First-principles data

1. EuSc2Se4 (Pnma): r²SCAN+U mean Eu spin magnetic moment including the spin polarization it induces 6.98 μ_B
2. monoclinic Fe(OH)Br (C2/m, no. 12): r²SCAN+U+rVV10 mean Fe spin magnetic moment including the spin polarization it induces 4 μ_B
3. monoclinic Mn₂SnS₆ (C2/m, no. 12): r²SCAN+rVV10 mean Mn spin magnetic moment including the spin polarization it induces 3 μ_B
4. monoclinic KFeCrF₆ (C2/c, no. 15): r²SCAN+U mean Fe spin magnetic moment including the spin polarization it induces 4 μ_B, mean Cr spin magnetic moment including the spin polarization it induces 3 μ_B
5. monoclinic CaHgF₅ (C2/c, no. 15): r2SCAN mean Hg spin magnetic moment including the spin polarization it induces 1 μ_B
6. monoclinic NiV₂O₆ (C2/c, no. 15): r²SCAN+U mean Ni spin magnetic moment including the spin polarization it induces 2 μ_B
7. monoclinic MnPdAsO₆ (C2/c, no. 15): r²SCAN+U mean Mn spin magnetic moment including the spin polarization it induces 4 μ_B
8. cubic Ba₄Nb₃VO₁₂ (Im-3m, no. 229): r2SCAN mean V spin magnetic moment including the spin polarization it induces 2 μ_B